With HSE, we obtain for W replacing Hf in m-HfO2 (remark: some electrons of W_Hf(-3) may be the host's own) a metastable transition level above valence band (-2/-3) of 5.29 eV and a metastable transition level below conduction band (-2/-3) of 0.40 eV.